crystal; space group; functional; volume of the unit cell [Å³]; number of formula units Z
zinc-blende GeC; F-43m; PET-OMAD-S+D3(BJ) (machine-learned potential); 93.39; 4